{"compound": "CsRbO", "space_group": "P21/m", "method": "DFT (r2SCAN)", "conventional cell volume [Å³]": 172.0, "number of formula units Z": 2}
{"compound": "rhombohedral ordered Sc0.5Al0.5N", "space_group": "R-3m", "method": "DFT (r2SCAN)", "conventional cell volume (hexagonal axes) [Å³]": 118.2, "number of atoms in the cell": 12}
{"compound": "1T-PtSe2", "space_group": "P-3m1", "method": "DFT-LDA", "remark": "doubtful: it relaxed to a cell whose proportions differ from the given one's by over 8%", "conventional cell volume [Å³]": 57.50, "number of formula units Z": 1}
{"compound": "Cd3GeO5", "space_group": "P4/nmm", "method": "DFT (r2SCAN)", "conventional cell volume (18 atoms) [Å³]": 245.2}